Simulation summary

amorphous Hf0.71Al0.29O0.76N0.73 / r²SCAN+rVV10 (remark: a learned potential made the glass) / vibrational entropy at 300 K 2.25 k_B per atom / zero-point energy 74.0 meV/atom
amorphous SiO2–Y2O3–B2O3 (62.1 mol% SiO2, 24.1 mol% Y2O3, 13.8 mol% B2O3) / r²SCAN+rVV10 (remark: a learned potential made the glass) / vibrational entropy at 300 K 1.92 k_B per atom / zero-point energy 94.7 meV/atom
amorphous B74N26 (mass density 3.061 g cm⁻³) / r²SCAN+rVV10 (remark: a learned potential made the glass; the glass is under strong stress) / vibrational entropy at 300 K 0.654 k_B per atom / zero-point energy 141 meV/atom
amorphous aluminum magnesium boron silicon oxynitride (Mg/(Al+Mg+B+Si) = 0.17, B/(Al+Mg+B+Si) = 0.14, Si/(Al+Mg+B+Si) = 0.08, N/(N+O) = 0.12) / r²SCAN+rVV10 (remark: a learned potential made the glass) / vibrational entropy at 300 K 1.60 k_B per atom / zero-point energy 96.2 meV/atom
amorphous Co83B12Cr5 / DFT (r2SCAN) (remark: a learned potential made the glass; some cells are partly ordered) / vibrational entropy at 300 K 3.25 k_B per atom / zero-point energy 43.3 meV/atom
amorphous Ag10Se90 / r²SCAN+rVV10 (remark: a learned potential made the glass) / vibrational entropy at 300 K 5.46 k_B per atom / zero-point energy 22.8 meV/atom
amorphous Al43Si21Hf18Ta18 oxide / r²SCAN+rVV10 (remark: a learned potential made the glass) / vibrational entropy at 300 K 1.96 k_B per atom / zero-point energy 85.7 meV/atom
amorphous In2O3-SnO2-ZnO (32.1 mol% ZnO and 23.5 mol% In2O3, balance SnO2) / r²SCAN+rVV10 (remark: a learned potential made the glass) / vibrational entropy at 300 K 2.61 k_B per atom / zero-point energy 62.9 meV/atom